DFT results

According to optB88-vdW, hexagonal vanadium disilicide has a net moment of 0.00 μB/formula unit.